Calculated properties

mBEEF predicts that Nb4V2C3 (P31m) has a cell volume V (Z = 1) of 115.7 Å³.
SevenNet-l3i5 (machine-learned potential) gives BaPd2Ga (Pmmn) a cell volume V (8 atoms) of 195.9 Å³.
r2SCAN+U predicts that MnO$_4$Sn (#18) has a cell volume V of 126.0 Å³ and a number of atoms in the cell of 12.
HSE03 gives Mg5Pd (P-62m) a cell volume V of 118.0 Å³ and a number of formula units Z of 1.
PBE gives CoPV (#62) a cell volume V (12 atoms) of 137.3 Å³.
PBEsol gives Heusler MgNi2In (Fm-3m) a cell volume V (Z = 4) of 228.6 Å³.
PBEsol predicts that HgPbSSe (#10) has a cell volume V (Z = 2) of 194.1 Å³.
r²SCAN gives C$_2$Zr$_3$ (#15) a cell volume V (Z = 8) of 629.6 Å³.
r2SCAN+rVV10 gives H$_4$I$_5$In$_4$N (#81) a cell volume V (Z = 1) of 369.9 Å³.
r2SCAN+SOC gives ScRh4Al3 (R-3m) a cell volume V (hexagonal axes, Z = 3) of 335.9 Å³ and a volume per atom of 13.99 Å³.
r²SCAN gives Rb2CaSnF6 (Fm-3m) a cell volume V of 764.4 Å³ and a number of formula units Z of 4.
rigid-ion Morse (force field) predicts that O$_6$Sr$_4$Zr (#167) has a cell volume V (hexagonal axes) of 1073 Å³ and a number of formula units Z of 6.
PET-OMAD-S (machine-learned potential) predicts that N$_2$NbRu (#156) has a cell volume V (4 atoms) of 49.14 Å³ and a volume per atom of 12.29 Å³.
vdW-DF3-opt2 predicts that Se$_2$Te$_2$TiZr (#10) has a cell volume V of 155.1 Å³ and a number of atoms in the cell of 6.
PBEsol predicts that C$_5$Hf$_4$Nb (#87) has a cell volume V of 238.9 Å³, a number of atoms in the cell of 20 and a volume per atom of 11.94 Å³.
PBEsol predicts that BaPdSi (P213) has a cell volume V (12 atoms) of 291.3 Å³.
rev-vdW-DF2 predicts that BiGaGe$_2$S$_5$ (#156) has a cell volume V of 191.0 Å³ and a number of formula units Z of 1.
PBEsol+D3 gives Cd2SeO (P-4m2) a cell volume V (Z = 1) of 82.46 Å³.
rev-vdW-DF2 gives MgTe (P-3m1) a cell volume V of 132.6 Å³ and a number of formula units Z of 2.
PBEsol predicts that Co$_2$Cu$_8$NiPt$_3$ (#5) has a cell volume V (Z = 2) of 338.3 Å³.
PBEsol predicts that SSn$_2$Te (#123) has a cell volume V of 110.8 Å³ and a number of atoms in the cell of 4.
r2SCAN+D4 gives BiCuOS (#129) a cell volume V (Z = 2) of 126.6 Å³.
r²SCAN predicts that BeCdGe$_2$P$_4$ (#82) has a cell volume V of 318.1 Å³ and a number of atoms in the cell of 16.
r²SCAN predicts that O$_2$S$_2$Sr$_2$Zr (#139) has a cell volume V of 271.6 Å³ and a number of atoms in the cell of 14.
rev-vdW-DF2 gives S$_7$TeW$_3$Zr (#156) a cell volume V of 236.8 Å³ and a number of atoms in the cell of 12.
r²SCAN predicts that CaTiF6 (Fm-3m) has a cell volume V of 563.0 Å³ and a number of atoms in the cell of 32.
HSE06 gives Zn4HgS2Te3 (Cm) a cell volume V of 524.1 Å³ and a number of atoms in the cell of 20.
N12 predicts that CdSe (#160) has a cell volume V (hexagonal axes, Z = 9) of 512.7 Å³ and a volume per atom of 28.48 Å³.
r2SCAN+rVV10 predicts that La$_2$Pt$_2$Te (#139) has a cell volume V of 263.4 Å³ and a number of atoms in the cell of 10.
MACE-MPA-0 (machine-learned potential) gives Cu$_2$Pd$_3$ (#166) a cell volume V (hexagonal axes) of 213.6 Å³ and a number of atoms in the cell of 15.
r²SCAN gives alpha-Na$_3$O$_4$P a cell volume V of 813.4 Å³, a number of atoms in the cell of 64 and a volume per atom of 12.71 Å³.
SevenNet-0 (machine-learned potential) predicts that Cd$_4$SSe$_3$ (#6) has a cell volume V (8 atoms) of 232.0 Å³.